MgO, Co migration by the interstitial mechanism, rock-salt, charge +1, unpaired electrons: 2 by RPA+ on HSE06's orbitals (remark: this method missed its lab check) -> migration barrier (in all three dimensions) 0.31 eV
magnesium carbodiimide (MgCN₂) [R-3m], diffusion of interstitial Mg, ion charge: 2, path: the easiest by r2SCAN on a learned potential's paths -> migration barrier 0.15 eV
boron nitride (BN), diffusion of interstitial Au, zinc-blende, q=+1 by CCSD(T) embedded in RPA+ (remark: HSE06's own value at that k-point differs by 0.58 eV from that with the cell's usual sampling, so the defect's levels disperse or its state differs; this method missed its lab check) -> migration barrier (in all three dimensions) 3.39 eV
rutile GeO2 [P42/mnm], O migration by the interstitial mechanism, path: the easiest by r2SCAN on a learned potential's paths -> migration barrier 0.32 eV